Calculated properties

PBE gives trigonal HgMg3S3Se (space group No. 156) a conventional cell volume of 198.9 Å³, a number of atoms in the cell of 8 and a volume per atom of 24.87 Å³.

PBEsol gives cubic MoNb (space group No. 221) a unit-cell volume of 32.57 Å³, a number of atoms in the cell of 2 and a volume per atom of 16.28 Å³.

PBEsol predicts that ScTiPd6 (space group P4/mmm) has a conventional cell volume of 118.9 Å³ and a number of formula units Z of 1.

HSE12s gives FePt3Cd2 (space group P4/mmm) a unit-cell volume of 97.18 Å³, a number of atoms in the cell of 6 and a volume per atom of 16.20 Å³.

SOGGA gives monoclinic La2Lu2SSeTe2 (space group No. 10) a cell volume of 208.7 Å³, a number of atoms in the cell of 8 and a volume per atom of 26.08 Å³.

r2SCAN gives MgRu (space group P4/nmm) a cell volume of 66.00 Å³ and a number of formula units Z of 2.

PET-OMAD-S (machine-learned potential) gives tetragonal RuSiY (space group No. 129) a unit cell volume of 112.1 Å³ and a number of atoms in the cell of 6.

r2SCAN predicts that Rb2TlI2Br (space group P-3m1) has a unit cell volume (Z = 1) of 234.7 Å³.

r2SCAN predicts that rhombohedral AlCLi2 (space group No. 160) has a volume of the unit cell (hexagonal axes, 12 atoms) of 191.0 Å³ and a volume per atom of 15.92 Å³.

optB86b-vdW gives HfO2 (space group P4/nmm) a unit cell volume of 61.50 Å³ and a number of formula units Z of 2.

LDA predicts that B1 HfN has a unit cell volume of 88.86 Å³, a number of atoms in the cell of 8 and a volume per atom of 11.11 Å³.

PBE0 gives orthorhombic Cs2O4S (space group No. 62) a unit cell volume of 583.8 Å³ and a number of atoms in the cell of 28.